compound	symmetry	system	method	density of states within about 0.2 eV of the Fermi energy [states/eV per atom]
SrCu2GeSi	I4mm	on the lattice of SrAg2GeSi	HISS	0.305